Simulation summary

MnP-type CrP by GGA-PBEsol -> conventional cell volume (8 atoms) 93.81 Å³, volume per atom 11.73 Å³
delafossite CuCoO2 (No. 166) by r2SCAN+U -> cell volume V (hexagonal axes) 117.7 Å³, number of atoms in the cell 12
NaHCl2 (No. 12) by r2SCAN+rVV10 -> conventional cell volume 170.6 Å³, number of atoms in the cell 8
Zn2SnSiSbP3 (No. 1) by PET-MAD-S 1.6 (machine-learned potential) -> unit-cell volume 181.1 Å³, number of formula units Z 1
KAg2CuO2 (I4/mmm) by SevenNet-l3i5 (machine-learned potential) -> volume of the unit cell (12 atoms) 209.0 Å³
KRe2N5 (No. 166) by r2SCAN+rVV10 -> cell volume (hexagonal axes, 24 atoms) 475.2 Å³
In2Ga2AlN5 (C2) by GGA-PBEsol -> unit cell volume 253.1 Å³, number of atoms in the cell 20
BaPtZn2Ge (No. 107) by GGA-PBEsol -> conventional cell volume 205.6 Å³, number of formula units Z 2, volume per atom 20.56 Å³
ZrCoGe2 (No. 129) by SevenNet-0 (machine-learned potential) -> unit cell volume (Z = 2) 128.2 Å³
BeAg2TiS4 (No. 121) by SevenNet-l3i5 (machine-learned potential) -> volume of the conventional unit cell 330.0 Å³, number of formula units Z 2
Ba2Zn2SiGa (P-6m2) by r2SCAN+SOC -> unit cell volume (Z = 1) 166.6 Å³
marcasite-type RuSb2 (Pnnm) by PET-MAD-S 1.6+D3(BJ) (machine-learned potential) -> conventional cell volume 127.1 Å³, number of formula units Z 2